## Dy2O2Te (101) grown on Zn2SnO4 (001) [spinel (100)]
r2SCAN+rVV10 results
work of separation: 1.77 J m-2
minimum distance across the interface d_min: 1.90 angstrom
interface dipole potential: -1.35 eV

## Rb2VSe2S (space group C2/m)
r2SCAN+rVV10 results
ΔEf: -1.30 eV per atom